DFT results

Formula & Symmetry & Method & Result \\
\hline
Y5Ru4Cu & P4/mmm & r2SCAN & imaginary dielectric function ε_2 (interband only) at 3 eV 9.0; imaginary dielectric function ε_2 (interband only) at 5 eV 9.8 \\
Ir1 Mo1 Zn1 & No. 99 & r2SCAN & imaginary dielectric function ε_2 (interband only) at 0.5 eV 37; imaginary dielectric function ε_2 (interband only) at 0.75 eV 39; imaginary dielectric function ε_2 (interband only) at 1 eV 34; imaginary dielectric function ε_2 (interband only) at 1.25 eV 33; imaginary dielectric function ε_2 (interband only) at 1.5 eV 32; imaginary dielectric function ε_2 (interband only) at 2 eV 33 \\
NdCuGa3 & I4mm & r2SCAN & imaginary dielectric function ε_2 (interband only) at 0.5 eV 36; imaginary dielectric function ε_2 (interband only) at 0.75 eV 46; imaginary dielectric function ε_2 (interband only) at 1 eV 37; imaginary dielectric function ε_2 (interband only) at 1.25 eV 41; imaginary dielectric function ε_2 (interband only) at 1.5 eV 28; imaginary dielectric function ε_2 (interband only) at 2 eV 31 \\
VMoC & P3m1 & r2SCAN & imaginary dielectric function ε_2 (interband only) at 3 eV 22; imaginary dielectric function ε_2 (interband only) at 5 eV 10 \\
Ir2 Mo1 Rh1 & No. 38 & r2SCAN & imaginary dielectric function ε_2 (interband only) at 0.5 eV 76; imaginary dielectric function ε_2 (interband only) at 0.75 eV 64; imaginary dielectric function ε_2 (interband only) at 1 eV 48; imaginary dielectric function ε_2 (interband only) at 1.25 eV 41; imaginary dielectric function ε_2 (interband only) at 1.5 eV 41; imaginary dielectric function ε_2 (interband only) at 2 eV 46 \\
Ca3 Cu4 Sn4 & No. 71 & r2SCAN & imaginary dielectric function ε_2 (interband only) at 0.5 eV 47; imaginary dielectric function ε_2 (interband only) at 0.75 eV 40; imaginary dielectric function ε_2 (interband only) at 1 eV 25; imaginary dielectric function ε_2 (interband only) at 1.25 eV 14; imaginary dielectric function ε_2 (interband only) at 1.5 eV 13; imaginary dielectric function ε_2 (interband only) at 2 eV 14 \\
Ir2 La6 Pt1 & No. 162 & r2SCAN & imaginary dielectric function ε_2 (interband only) at 0.5 eV 64; imaginary dielectric function ε_2 (interband only) at 0.75 eV 45; imaginary dielectric function ε_2 (interband only) at 1 eV 31; imaginary dielectric function ε_2 (interband only) at 1.25 eV 24; imaginary dielectric function ε_2 (interband only) at 1.5 eV 23; imaginary dielectric function ε_2 (interband only) at 2 eV 13 \\
N1 Se5 Zr4 & No. 12 & r2SCAN & imaginary dielectric function ε_2 (interband only) at 3 eV 7.4; imaginary dielectric function ε_2 (interband only) at 5 eV 8.9 \\